Calculated properties

When monoclinic Rb₃Np(PO₄)₂ (C2/m) is calculated with r2SCAN, the E_hull is 0.0 meV per atom, the E_coh per atom is 5.27 eV per atom, the mass per unit volume is 4.77 g/cm^3 and the E_form (SOC) is -2.668 eV per atom.